First-principles data

r2SCAN meta-GGA predicts that Sr2AlNbO6 (Fm-3m) has a highest phonon frequency ω_max of 849 cm-1, a phonon band center of 351 cm-1, a Debye temperature from the mean lattice vibrational frequency of 674 K, a maximum phonon gap of 114 cm-1, an energy of zero-point lattice vibrations of 65.3 meV per atom and a constant-volume specific heat (Cv, 298 K) of 0.492 J/(g K).

r2SCAN meta-GGA gives monoclinic BaCuTe2O6 (C2/c) a highest phonon frequency ω_max of 791 cm-1, a highest LO phonon frequency at Γ of 790 cm-1, a phonon band center of 308 cm-1, a Debye temperature from the mean lattice vibrational frequency of 591 K, a maximum phonon gap of 78 cm-1 and an energy of zero-point lattice vibrations of 57.3 meV per atom.

r²SCAN+U predicts that BaSr2Mn2Si4O14 (C2) has a highest phonon frequency ω_max of 1076 cm-1, a highest LO phonon frequency at Γ of 1076 cm-1, a phonon band center of 437 cm-1, a Debye temperature from the mean lattice vibrational frequency of 838 K, a maximum phonon gap of 136 cm-1 and an energy of zero-point lattice vibrations of 81.2 meV per atom.

r2SCAN meta-GGA gives VCr2C (Cmcm) a highest phonon frequency ω_max of 683 cm-1, a phonon band center of 332 cm-1, a Debye temperature from the mean lattice vibrational frequency of 636 K, a maximum phonon gap of 87 cm-1, an energy of zero-point lattice vibrations of 61.7 meV per atom and a constant-volume specific heat (Cv, 298 K) of 0.478 J/(g K).

r2SCAN meta-GGA predicts that AgNi2VS4 (P-42m) has a highest phonon frequency ω_max of 442 cm-1, a phonon band center of 222 cm-1, a Debye temperature from the mean lattice vibrational frequency of 427 K, a maximum phonon gap of 48 cm-1, an energy of zero-point lattice vibrations of 41.4 meV per atom and a constant-volume specific heat (Cv, 298 K) of 0.438 J/(g K).

r²SCAN+U predicts that LiFe5O8 (P4332) has a highest phonon frequency ω_max of 723 cm-1, a highest LO phonon frequency at Γ of 716 cm-1, a phonon band center of 369 cm-1, a Debye temperature from the mean lattice vibrational frequency of 707 K, a maximum phonon gap of 0 cm-1 and an energy of zero-point lattice vibrations of 68.6 meV per atom.

r2SCAN meta-GGA predicts that La2Cu2O5 (C2/m) has a highest phonon frequency ω_max of 664 cm-1, a highest LO phonon frequency at Γ of 664 cm-1, a phonon band center of 279 cm-1, a Debye temperature from the mean lattice vibrational frequency of 536 K, a maximum phonon gap of 24 cm-1 and an energy of zero-point lattice vibrations of 51.9 meV per atom.

r²SCAN+rVV10 predicts that tetragonal MnBaSbF (P4/nmm) has a highest phonon frequency ω_max of 325 cm-1, a highest LO phonon frequency at Γ of 322 cm-1, a phonon band center of 147 cm-1, a Debye temperature from the mean lattice vibrational frequency of 281 K, a maximum phonon gap of 8 cm-1 and an energy of zero-point lattice vibrations of 27.3 meV per atom.